Calculated properties

[r²SCAN+rVV10] monoclinic MnSb2Se4 in C2/m: band center ε_4p − E_VBM of occupied Se states = -3.03 eV
[PET-OMat-S (machine-learned potential)] tetragonal intermetallic Ni2RhAl in P4/mmm, using the Pt2RhAl cell parameters: lowest zone-center optical phonon frequency (negative if imaginary) = 105.5 cm-1
[r2SCAN meta-GGA] tetragonal intermetallic Ta3Mo5 in P-4m2: ρab (phonon-limited, 300 K) = 5.917 μΩ-cm, c-axis electron-phonon resistivity at 300 K = 5.768 μΩ-cm, electron-phonon coupling constant λ = 0.290, electron mean free path λ (300 K) = 15.33 nm
[r²SCAN+U] monoclinic NaPb2MoF8 (sodium lead molybdenum fluoride) in P2/m: main component Vzz of the EFG tensor at Na = -1.96 ×10²¹ V/m², EFG asymmetry (Na) = 0.43, Na quadrupolar coupling constant CQ (absolute value) = 4.93 MHz, position of the highest-frequency peak in the sodium NQR spectrum = 2.54 MHz, main component Vzz of the EFG tensor at Pb = 16.8 ×10²¹ V/m², EFG asymmetry (Pb) = 0.74
[r²SCAN shifted to the HSE06 gap] CaLa2TiO6 in R-3: direct-transition absorption onset at α = 1 × 10⁴ cm⁻¹ = 5.12 eV, computed absorption edge offset above Eg = 0.15 eV, direct-transition absorption onset at α = 10 × 10⁴ cm⁻¹ = 5.19 eV, coefficient of direct absorption for 589 nm light = 0.00 per μm, limiting efficiency of a 0.5-micrometre-thick solar cell based on the direct absorption spectrum = 0.0 %
[HSEsol] Sc2GaAl2N5 in R3m, neutral Sc vacancy (site 2 of 2), 40-atom cell: computed maximum bandgap in the neighbourhood of the Fermi energy = 1.690 eV, computed E_LUMO − E_HOMO = 0.000 eV
[DFT (PBEsol)] NbPt5Zn2 in I4/mmm, -2% biaxial strain in the (001) plane: N(E) within ~0.2 eV of EF = 0.383 states/eV per atom, ΔE vs. the undeformed cell = 10.97 meV per atom, half-trace of the in-plane stress tensor (compression negative) = -6.506 GPa
[r2SCAN meta-GGA] SnNb3S6 in P63/mcm: 11 component of the elastic stiffness tensor in Voigt notation = 168 GPa, 12 component of the elastic stiffness tensor in Voigt notation = 45.6 GPa, 13 component of the elastic stiffness tensor in Voigt notation = 21.4 GPa, 33 component of the elastic stiffness tensor in Voigt notation = 96.3 GPa, 44 component of the elastic stiffness tensor in Voigt notation = 29.8 GPa